{"formula": "BiGaIn", "sg": "P21/m, monoclinic", "xc": "r2SCAN+rVV10", "electric field gradient (EFG) Vzz at indium nuclei [×10²¹ V/m²]": -4.75, "(Vxx − Vyy)/Vzz at the In site": 0.33, "In quadrupolar coupling magnitude [MHz]": 88.7, "highest NQR transition frequency for In [MHz]": 14.7, "electric field gradient (EFG) Vzz at gallium nuclei [×10²¹ V/m²]": -3.95, "(Vxx − Vyy)/Vzz at the Ga site": 0.88}
{"formula": "Y3RuGa3Si2", "sg": "P-62m", "xc": "DFT (r2SCAN)", "electric field gradient (EFG) Vzz at gallium nuclei [×10²¹ V/m²]": -11.3, "(Vxx − Vyy)/Vzz at the Ga site": 0.27, "Ga quadrupolar coupling magnitude [MHz]": 46.9, "highest NQR transition frequency for Ga [MHz]": 23.7, "electric field gradient (EFG) Vzz at silicon nuclei [×10²¹ V/m²]": -3.69, "(Vxx − Vyy)/Vzz at the Si site": 0.00}
{"formula": "WFeMg2O6", "sg": "P21/c, monoclinic", "xc": "r2SCAN+U", "electric field gradient (EFG) Vzz at tungsten nuclei [×10²¹ V/m²]": -7.21, "(Vxx − Vyy)/Vzz at the W site": 0.48}
{"formula": "Ga6Y2Ba", "sg": "P6/mmm, hexagonal", "xc": "DFT (r2SCAN)", "electric field gradient (EFG) Vzz at gallium nuclei [×10²¹ V/m²]": -2.62, "(Vxx − Vyy)/Vzz at the Ga site": 0.61, "Ga quadrupolar coupling magnitude [MHz]": 10.8, "highest NQR transition frequency for Ga [MHz]": 5.75}
{"formula": "NpTl2Br2Cl4", "sg": "C2/m, monoclinic", "xc": "r2SCAN+U", "electric field gradient (EFG) Vzz at chlorine nuclei [×10²¹ V/m²]": 2.75, "(Vxx − Vyy)/Vzz at the Cl site": 0.33, "Cl quadrupolar coupling magnitude [MHz]": 5.44, "highest NQR transition frequency for Cl [MHz]": 2.77}
{"formula": "UCsI6", "sg": "R-3, rhombohedral", "xc": "r2SCAN+U", "electric field gradient (EFG) Vzz at cesium nuclei [×10²¹ V/m²]": -2.41, "(Vxx − Vyy)/Vzz at the Cs site": 0.01, "Cs quadrupolar coupling magnitude [MHz]": 0.200, "highest NQR transition frequency for Cs [MHz]": 0.043, "electric field gradient (EFG) Vzz at iodine nuclei [×10²¹ V/m²]": 19.7, "(Vxx − Vyy)/Vzz at the I site": 0.24}
{"formula": "Ag2Ba2SeSF2", "sg": "P4mm, tetragonal", "xc": "DFT (r2SCAN)", "electric field gradient (EFG) Vzz at silver nuclei [×10²¹ V/m²]": 1.01, "(Vxx − Vyy)/Vzz at the Ag site": 0.22, "electric field gradient (EFG) Vzz at selenium nuclei [×10²¹ V/m²]": 7.68, "(Vxx − Vyy)/Vzz at the Se site": 0.00, "electric field gradient (EFG) Vzz at sulfur nuclei [×10²¹ V/m²]": 1.59, "(Vxx − Vyy)/Vzz at the S site": 0.00}
{"formula": "Pd3Cu2O8", "sg": "C2/m, monoclinic", "xc": "r2SCAN+U", "electric field gradient (EFG) Vzz at copper nuclei [×10²¹ V/m²]": -22.5, "(Vxx − Vyy)/Vzz at the Cu site": 0.06, "Cu quadrupolar coupling magnitude [MHz]": 120, "highest NQR transition frequency for Cu [MHz]": 59.9}